DFT results

Within PET-OMAD-S (machine-learned potential), CsRbS₁₂W₄ (F4̄3m) is found to have a conventional cell volume (72 atoms) of 1921 Å³ and a volume per atom of 26.68 Å³.

LiSe₂Sm (P3̄m1) was studied in r²SCAN+rVV10, where its conventional cell volume (4 atoms) equals 96.88 Å³ and its volume per atom equals 24.22 Å³.

LiBaF3 (Pm-3m) was studied in revPBE, where its conventional cell volume equals 68.90 Å³, its number of atoms in the cell equals 5 and its volume per atom equals 13.78 Å³.

Within PBEsol, Br₂CaClPb₂Sb (P4/mmm) is found to have a conventional cell volume (7 atoms) of 231.0 Å³ and a volume per atom of 33.00 Å³.

O₃ScY (R3̄c) was studied in MACE-MPA-0 (machine-learned potential), where its conventional cell volume (hexagonal axes, 30 atoms) equals 436.5 Å³.

Within r²SCAN+rVV10, Bi₃SbSn₃ (P1̄) is found to have a conventional cell volume (Z = 2) of 428.0 Å³.

Within PBE, AlSc₂ (P6₃/mmc) is found to have a conventional cell volume (6 atoms) of 127.7 Å³.

elpasolite Cl₆Cs₂NaSb was studied in r²SCAN+rVV10, where its conventional cell volume equals 1216 Å³, its number of atoms in the cell equals 40 and its volume per atom equals 30.41 Å³.

Within HSE06, Ba9TeSe2 (C2/m) is found to have a conventional cell volume of 1335 Å³, a number of atoms in the cell of 24 and a volume per atom of 55.64 Å³.

Sb₂SeZn (R3m) was studied in r²SCAN+D3(BJ), where its conventional cell volume (hexagonal axes) equals 343.3 Å³ and its number of formula units Z equals 3.

Within PET-OMat-S (machine-learned potential), C₃Sc₄ (I4̄3d) is found to have a conventional cell volume (Z = 4) of 378.9 Å³.

F₆PbPd (R3̄) was studied in r2SCAN, where its conventional cell volume (hexagonal axes) equals 370.3 Å³ and its number of formula units Z equals 3.

AlLa₂Zn₅ (Amm2) was studied in PBEsol, where its conventional cell volume equals 315.2 Å³, its number of formula units Z equals 2 and its volume per atom equals 19.70 Å³.

Within PET-MAD-S 1.6+D3(BJ) (machine-learned potential), CdO₆Sn₂Zn (R3) is found to have a conventional cell volume (hexagonal axes) of 360.6 Å³, a number of atoms in the cell of 30 and a volume per atom of 12.02 Å³.

Within MACE-MPA-0 (machine-learned potential), Co₂GeNi₂Si (P4mm) is found to have a conventional cell volume of 70.17 Å³ and a number of atoms in the cell of 6.

Within TM, zirconium monogermanide (ZrGe) (P6₃/mmc) is found to have a conventional cell volume of 79.39 Å³ and a number of atoms in the cell of 4.

Mo₅Pt₁₀Ta (Immm) was studied in HSE06, where its conventional cell volume (32 atoms) equals 486.1 Å³.

B20 PtAl (P213) was studied in r²SCAN-L, where its conventional cell volume equals 117.4 Å³ and its number of atoms in the cell equals 8.

Within r2SCAN, C₅₄Ti₂₇V₂₆Y (P3̄m1) is found to have a conventional cell volume (Z = 1) of 1036 Å³.

Mo₅Nb₆Ru (Immm) was studied in MACE-MPA-0 (machine-learned potential), where its conventional cell volume (Z = 2) equals 401.9 Å³ and its volume per atom equals 16.75 Å³.

Within PBEsol, As₅Ga₂In₃ (R3m) is found to have a conventional cell volume (hexagonal axes) of 779.5 Å³ and a number of atoms in the cell of 30.

WSn2S6 (R-3) was studied in rVV10, where its conventional cell volume (hexagonal axes, 27 atoms) equals 614.2 Å³.

Within r²SCAN+rVV10, ClCoS (C2/m) is found to have a conventional cell volume (Z = 4) of 210.6 Å³.

AlLa₂Sn (P2₁/m) was studied in r2SCAN, where its conventional cell volume (Z = 2) equals 248.9 Å³.

Br₂ClI₃Rb₂Zr (Cm) was studied in LDA, where its conventional cell volume equals 611.8 Å³ and its number of formula units Z equals 2.

AsB₂Sb (R3m) was studied in SevenNet-l3i5 (machine-learned potential), where its conventional cell volume (hexagonal axes) equals 382.9 Å³, its number of atoms in the cell equals 24 and its volume per atom equals 15.95 Å³.

Within r2SCAN, AgAu₃Cu₂ (C2/m) is found to have a conventional cell volume (Z = 2) of 186.8 Å³ and a volume per atom of 15.56 Å³.

CaO₆P₂Ti (P2₁) was studied in r²SCAN+U, where its conventional cell volume (Z = 8) equals 1069 Å³ and its volume per atom equals 13.36 Å³.

Within HSEsol, Ag3SbS4 (Pmn21) is found to have a conventional cell volume of 375.4 Å³, a number of atoms in the cell of 16 and a volume per atom of 23.46 Å³.

Within PBE, rock-salt niobium(IV) carbide is found to have a conventional cell volume of 90.40 Å³ and a number of formula units Z of 4.

Within r2SCAN, Fe₅TaTi₆ (Immm) is found to have a conventional cell volume of 341.0 Å³, a number of atoms in the cell of 24 and a volume per atom of 14.21 Å³.

Within r²SCAN+rVV10, As₂CrSnSr (R3̄m) is found to have a conventional cell volume (hexagonal axes) of 755.7 Å³ and a number of formula units Z of 6.